{"compound": "β-Al₀.₂₅In₀.₅Ga₁.₂₅O₃/β-AlGaO₃ interface (substrate: β-Ga₂O₃(010))", "method": "a dielectric-dependent hybrid+SOC", "electron barrier from the first layer into the second [eV]": 1.398, "computed first layer's gap [eV]": 4.582, "computed second layer's gap [eV]": 6.116}